First-principles data

With r2SCAN+rVV10 with HSE06 band edges, we obtain for a KLaS2(10-14)/Y3Al5O12(100) heterostructure a valence band offset (KLaS2 relative to Y3Al5O12) of 1.55 eV and a conduction band offset (KLaS2 relative to Y3Al5O12) of -1.25 eV. With r2SCAN+rVV10 with HSE06 band edges, we obtain for an AgAlS2(101)/GaAs(110) heterostructure a valence band offset (AgAlS2 relative to GaAs) of -1.43 eV and a conduction band offset (AgAlS2 relative to GaAs) of 0.46 eV. With r2SCAN+rVV10 with HSE06 band edges, we obtain for a Nd2O2Te(103)/ZnTe(110) heterostructure (remark: 4f levels left out) a valence band offset (Nd2O2Te relative to ZnTe) of -0.39 eV and a conduction band offset (Nd2O2Te relative to ZnTe) of -0.25 eV. Calculations on a NaCl(110)/ScAlN2(110) [wurtzite (10-10)] heterostructure with r2SCAN+rVV10 with HSE06 band edges yield a valence band offset (NaCl relative to ScAlN2) of -3.50 eV and a conduction band offset (NaCl relative to ScAlN2) of -1.02 eV. Calculations on a HfSiO4(101)/Ca3V2O8(11-2) heterostructure with r2SCAN+rVV10 with HSE06 band edges yield a valence band offset (HfSiO4 relative to Ca3V2O8) of -0.120 eV and a conduction band offset (HfSiO4 relative to Ca3V2O8) of 2.17 eV. Calculations on P63/mmc TlInS2(0001) on R3m InSe(0001) with r2SCAN+rVV10 with HSE06 band edges yield a valence band offset (TlInS2 relative to InSe) of 1.09 eV and a conduction band offset (TlInS2 relative to InSe) of 0.75 eV. With r2SCAN+rVV10 with HSE06 band edges, we obtain for I41/amd HfSiO4(101) on P-4m2 InGaSb2(100) [zincblende (110)] a valence band offset (HfSiO4 relative to InGaSb2) of -3.45 eV and a conduction band offset (HfSiO4 relative to InGaSb2) of 3.72 eV. Calculations on a MgO(100)/SrAgP(10-14) heterostructure, coincidence cell 2 with r2SCAN+rVV10 with HSE06 band edges yield a valence band offset (MgO relative to SrAgP) of -4.06 eV and a conduction band offset (MgO relative to SrAgP) of 1.69 eV. Calculations on a Ba2ZnBi2(010)/CuAlSe2(101) heterostructure with r2SCAN+rVV10 with HSE06 band edges yield a valence band offset (Ba2ZnBi2 relative to CuAlSe2) of 1.73 eV and a conduction band offset (Ba2ZnBi2 relative to CuAlSe2) of -0.543 eV. With r2SCAN+rVV10 with HSE06 band edges, we obtain for a SnO2(110)/tetragonal BaTiO3(110) heterostructure, coincidence cell 2 a valence band offset (SnO2 relative to BaTiO3) of -0.542 eV and a conduction band offset (SnO2 relative to BaTiO3) of -0.974 eV. Calculations on Fdd2 Ag2O3(010) on Pnma GeS(001) with r2SCAN+rVV10 with HSE06 band edges yield a valence band offset (Ag2O3 relative to GeS) of -0.39 eV and a conduction band offset (Ag2O3 relative to GeS) of -0.38 eV. With r2SCAN+rVV10 with HSE06 band edges, we obtain for Pm-3m LaAlO3(110) on F-43m BP(110) a valence band offset (LaAlO3 relative to BP) of -3.14 eV and a conduction band offset (LaAlO3 relative to BP) of -0.217 eV. With r2SCAN+rVV10 with HSE06 band edges, we obtain for P-4m2 InGaAs2(100) [zincblende (110)] on P-3m1 BaMg2Sb2(0001) a valence band offset (InGaAs2 relative to BaMg2Sb2) of 0.0186 eV and a conduction band offset (InGaAs2 relative to BaMg2Sb2) of -0.588 eV. With r2SCAN+rVV10 with HSE06 band edges, we obtain for an AgInS2(103)/CuGaTe2(103) heterostructure (remark: not checked against measurements) a valence band offset (AgInS2 relative to CuGaTe2) of -1.01 eV and a conduction band offset (AgInS2 relative to CuGaTe2) of -0.76 eV. Calculations on a LiI(110)/K3AuO(110) heterostructure with r2SCAN+rVV10 with HSE06 band edges yield a valence band offset (LiI relative to K3AuO) of -2.10 eV and a conduction band offset (LiI relative to K3AuO) of 1.46 eV. Calculations on an AlAs(110)/NaBr(100) heterostructure with r2SCAN+rVV10 with HSE06 band edges yield a valence band offset (AlAs relative to NaBr) of 1.94 eV and a conduction band offset (AlAs relative to NaBr) of -1.42 eV. With r2SCAN+rVV10 with HSE06 band edges, we obtain for a Ge2As2Te5(0001)/KPrTe2(0001) heterostructure (remark: 4f levels left out) a valence band offset (Ge2As2Te5 relative to KPrTe2) of -0.62 eV and a conduction band offset (Ge2As2Te5 relative to KPrTe2) of -1.77 eV. With r2SCAN+rVV10 with HSE06 band edges, we obtain for a Rb2PtS2(001)/Cu2CdGeTe4(110) heterostructure a valence band offset (Rb2PtS2 relative to Cu2CdGeTe4) of 0.09 eV and a conduction band offset (Rb2PtS2 relative to Cu2CdGeTe4) of 1.97 eV. With r2SCAN+rVV10 with HSE06 band edges, we obtain for a La2Si2O7(011)/BaSrTi2O6(100) [perovskite (110)] heterostructure a valence band offset (La2Si2O7 relative to BaSrTi2O6) of -0.350 eV and a conduction band offset (La2Si2O7 relative to BaSrTi2O6) of 3.29 eV. Calculations on a CsAgO(110)/hexagonal GaN(11-20) heterostructure with r2SCAN+rVV10 with HSE06 band edges yield a valence band offset (CsAgO relative to GaN) of 0.642 eV and a conduction band offset (CsAgO relative to GaN) of 0.176 eV. Calculations on a La2SiO5(010)/hexagonal MoS2(0001) heterostructure with r2SCAN+rVV10 with HSE06 band edges yield a valence band offset (La2SiO5 relative to MoS2) of -1.32 eV and a conduction band offset (La2SiO5 relative to MoS2) of 3.47 eV. With r2SCAN+rVV10 with HSE06 band edges, we obtain for a CuGaS2(110)/AlP(110) heterostructure a valence band offset (CuGaS2 relative to AlP) of 0.28 eV. With r2SCAN+rVV10 with HSE06 band edges, we obtain for a tetragonal BaTiO3(100)/MgAl2Se4(0001) heterostructure a valence band offset (BaTiO3 relative to MgAl2Se4) of -1.77 eV and a conduction band offset (BaTiO3 relative to MgAl2Se4) of -0.45 eV. With r2SCAN+rVV10 with HSE06 band edges, we obtain for I-42d MgGeAs2(001) on P63mc InN(11-20) a valence band offset (MgGeAs2 relative to InN) of 0.98 eV and a conduction band offset (MgGeAs2 relative to InN) of 1.80 eV. With r2SCAN+rVV10 with HSE06 band edges, we obtain for a CsO(011)/rhombohedral InSe(0001) heterostructure a valence band offset (CsO relative to InSe) of 0.78 eV and a conduction band offset (CsO relative to InSe) of 2.89 eV. With r2SCAN+rVV10 with HSE06 band edges, we obtain for I4/mmm RbAgO(110) on Cmcm Ta3N5(001) a valence band offset (RbAgO relative to Ta3N5) of -1.91 eV and a conduction band offset (RbAgO relative to Ta3N5) of -1.27 eV. With r2SCAN+rVV10 with HSE06 band edges, we obtain for a MgO(100)/AlInP2(100) [zincblende (110)] heterostructure a valence band offset (MgO relative to AlInP2) of -2.84 eV and a conduction band offset (MgO relative to AlInP2) of 1.67 eV. With r2SCAN+rVV10 with HSE06 band edges, we obtain for a CaSe(100)/CsS(011) heterostructure a valence band offset (CaSe relative to CsS) of -0.78 eV and a conduction band offset (CaSe relative to CsS) of -0.63 eV. With r2SCAN+rVV10 with HSE06 band edges, we obtain for a MgGeP2(110)/ZrS2(0001) heterostructure a valence band offset (MgGeP2 relative to ZrS2) of 0.935 eV and a conduction band offset (MgGeP2 relative to ZrS2) of 1.35 eV. Calculations on a SiC2N4(110)/YNiBi(110) heterostructure with r2SCAN+rVV10 with HSE06 band edges yield a valence band offset (SiC2N4 relative to YNiBi) of -2.67 eV and a conduction band offset (SiC2N4 relative to YNiBi) of 2.68 eV. With r2SCAN+rVV10 with HSE06 band edges, we obtain for a SiGe(110)/Ba2ZrO4(001) heterostructure a valence band offset (SiGe relative to Ba2ZrO4) of 2.80 eV and a conduction band offset (SiGe relative to Ba2ZrO4) of -0.804 eV. Calculations on P63/mmc CuAlO2(10-10) on P4/nmm BaHfN2(001) with r2SCAN+rVV10 with HSE06 band edges yield a valence band offset (CuAlO2 relative to BaHfN2) of -2.26 eV and a conduction band offset (CuAlO2 relative to BaHfN2) of -0.898 eV.